DFT results

Within PBEsol+DMFT, PtTi (space group P213) is found to have a γel of 8.690 mJ/(mol K²).
Within DFT-r2SCAN, Na4B2O5 (space group C2/c) is found to have a vibrational entropy S_vib at T = 50 K of 11 J/(mol K), a vibrational entropy S_vib at T = 100 K of 53 J/(mol K), a vibrational entropy S_vib at T = 200 K of 141 J/(mol K), a vibrational entropy S_vib at T = 298 K of 212 J/(mol K), a vibrational entropy S_vib at T = 600 K of 364 J/(mol K) and a vibrational entropy S_vib at T = 1000 K of 493 J/(mol K).
HfTiNi2Ge4 (space group P4mm) was studied in DFT-r2SCAN, where its energy above the hull (EAH) equals 109 meV per atom, its cohesive energy equals 4.96 eV per atom, its Fermi-level density of states equals 0.58 per eV per atom, its Sommerfeld constant without mass enhancement equals 10.96 mJ/(mol K²), its crystallographic density Dx equals 8.69 g/cm³ and its E_form (SOC) equals -0.472 eV per atom.
Within DFT-r2SCAN, ScZn2Sn2 (space group Cmcm) is found to have an energy above the hull (EAH) of 39 meV per atom, a cohesive energy of 2.98 eV per atom, a Fermi-level density of states of 0.26 per eV per atom, a Sommerfeld constant without mass enhancement of 3.05 mJ/(mol K²), a crystallographic density Dx of 6.98 g/cm³ and an E_form (SOC) of -0.278 eV per atom.
Within DFT-r2SCAN, In2Ga (space group C2/m) is found to have a cohesive energy of 2.48 eV per atom, a Fermi-level density of states of 0.38 per eV per atom, a Sommerfeld constant without mass enhancement of 2.67 mJ/(mol K²) and a crystallographic density Dx of 6.96 g/cm³.
BaRuAs (space group P4/nmm) was studied in PBEsol+DMFT, where its γel equals 5.790 mJ/(mol K²).
Hf2Ni3Rh3 (space group Pmmm) was studied in DFT-r2SCAN, where its energy above the hull (EAH) equals 0.0 meV per atom, its cohesive energy equals 6.03 eV per atom, its Fermi-level density of states equals 0.42 per eV per atom, its Sommerfeld constant without mass enhancement equals 7.92 mJ/(mol K²), its crystallographic density Dx equals 12.53 g/cm³ and its E_form (SOC) equals -0.654 eV per atom.
Within DFT-r2SCAN, BiSc3N2 (space group P63/mmc) is found to have an energy above the hull (EAH) of 160 meV per atom, a cohesive energy of 5.57 eV per atom, a Fermi-level density of states of 0.39 per eV per atom, a Sommerfeld constant without mass enhancement of 5.58 mJ/(mol K²), a crystallographic density Dx of 6.66 g/cm³ and an E_form (SOC) of -1.564 eV per atom.